Computed values

Task: estimate the optB88-vdW result for Mg₂ZnCdIn₂ (P4̄m2) (remark: doubtful: it includes the strain energy of another functional's geometry).
Answer: formation energy referenced to the F4̄3m phases of MgZnIn and MgCdIn -1.562 meV atom⁻¹